{"compound": "In₄Pt₄La₃", "space_group": "Immm", "method": "PBE", "shear modulus [GPa]": 20, "Young's modulus [GPa]": 55}